When Mo3 Nb5 [Cmmm] is calculated with SevenNet-0 (machine-learned potential), the unit cell volume is 277.9 Å³, the number of atoms in the cell is 16 and the volume per atom is 17.37 Å³.
We ran MACE-MPA-0 (machine-learned potential) on Al2 Co1 Ni2 [R-3m] and found that its cell volume (hexagonal axes) is 181.3 Å³, its number of formula units Z is 3 and its volume per atom is 12.09 Å³.
When Co1 Mo3 [P4/mmm] is calculated with GGA-PBEsol, the unit cell volume (Z = 1) is 56.75 Å³.
We ran GGA-PBE on C4 Fe4 Ho1 [P4<sub>2</sub>/nmc] and found that its conventional cell volume (Z = 2) is 162.5 Å³.
When Ga5 Ge3 [P-1] is calculated with r²SCAN, the unit-cell volume (80 atoms) is 1667 Å³ and the volume per atom is 20.84 Å³.
When Ge1 Mg1 P2 [I-42d] is calculated with GGA-PBE, the unit cell volume (16 atoms) is 365.3 Å³.
When As4 Ga1 In4 N1 [Imm2] is calculated with GGA-PBEsol, the unit-cell volume (20 atoms) is 479.9 Å³.
When Zn2O [P42/mmc] is calculated with r²SCAN, the unit-cell volume (Z = 2) is 89.52 Å³.